First-principles data

Within DFT-PBEsol, B2NP (P3m1) is found to have a cell volume of 34.75 Å³ and a number of atoms in the cell of 4.